EAM (force field) gives TiCu4 [I4/m] a conventional cell volume (Z = 2) of 129.4 Å³.
DFT-r2SCAN predicts that Hf₁₅AgGe₁₆ [Cm] has a conventional cell volume (64 atoms) of 1168 Å³ and a volume per atom of 18.25 Å³.
DFT-r2SCAN predicts that Sc₃Pd₂Ag [P4/mmm] has a conventional cell volume (Z = 1) of 111.3 Å³.
DFT-r2SCAN predicts that LiBa₃CeMgCd₄As₇ [R3m] has a conventional cell volume (hexagonal axes, 51 atoms) of 1384 Å³.
DFT-PBEsol predicts that CsSbTe₂ [R3̄m] has a conventional cell volume (hexagonal axes) of 456.4 Å³, a number of atoms in the cell of 12 and a volume per atom of 38.03 Å³.
rVV10 gives TiPt₂S₂Se₄ [Cm] a conventional cell volume (18 atoms) of 386.4 Å³.
PBE+D3 gives Al₄SbPAs₂ [Pm] a conventional cell volume of 194.4 Å³ and a number of formula units Z of 1.
DFT-r2SCAN predicts that LaMnGe [P4/nmm] has a conventional cell volume of 137.3 Å³, a number of atoms in the cell of 6 and a volume per atom of 22.89 Å³.
vdW-DF3-opt1 gives Sc3LiAl2 [P4/mmm] a conventional cell volume of 116.2 Å³, a number of atoms in the cell of 6 and a volume per atom of 19.36 Å³.
DFT-HSE06 gives Na₂Al₂Po₃Te [Fmm2] a conventional cell volume (Z = 4) of 987.9 Å³.
DFT-r2SCAN gives NaPb3PmO5 [P-1] a conventional cell volume (20 atoms) of 438.8 Å³.
DFT-PBE gives Sr₂Pd₂NiBi₄ [I4/mmm] a conventional cell volume (36 atoms) of 957.2 Å³.
HSE12s predicts that ScNb₂Mn₃ [P4/mmm] (remark: doubtful: the run may have ended in a false, metastable or unconverged electronic or spin state) has a conventional cell volume of 96.82 Å³ and a number of atoms in the cell of 6.
DFT-r2SCAN predicts that Ti4InC2 [R-3m] has a conventional cell volume (hexagonal axes) of 298.8 Å³ and a number of formula units Z of 3.
DFT-r2SCAN gives PaCoGe [F4̄3m] a conventional cell volume of 228.1 Å³ and a number of atoms in the cell of 12.
DFT-r2SCAN predicts that Cd₃SbBr₃ [Pm3̄m] has a conventional cell volume of 199.5 Å³ and a number of formula units Z of 1.
DFT-PBEsol gives ZnCdSi₂O₆ [Cm] a conventional cell volume (20 atoms) of 192.5 Å³ and a volume per atom of 9.625 Å³.
HISS predicts that Ti2TaV3C4 [P-3m1] (remark: doubtful: the cell isn't fully relaxed) has a conventional cell volume of 114.6 Å³ and a number of atoms in the cell of 10.
DFT-r2SCAN predicts that TaNbC₂ [P6̄m2] has a conventional cell volume of 46.21 Å³ and a number of formula units Z of 1.
DFT-r2SCAN gives InHfN₂ [R3̄m] a conventional cell volume (hexagonal axes, 12 atoms) of 181.0 Å³ and a volume per atom of 15.08 Å³.
r2SCAN+rVV10 predicts that CsIn2I3 [C2/c] has a conventional cell volume of 1104 Å³ and a number of formula units Z of 4.
MACE-MPA-0 (machine-learned potential) predicts that PtSiGe [Pmn2₁] has a conventional cell volume of 102.9 Å³ and a number of formula units Z of 2.
r2SCAN+rVV10 gives HgBe₄Te₅ [C222] a conventional cell volume of 984.4 Å³ and a number of formula units Z of 4.
DFT-PBE predicts that BaCdSb2 [I4/mmm] has a conventional cell volume of 523.4 Å³, a number of atoms in the cell of 16 and a volume per atom of 32.71 Å³.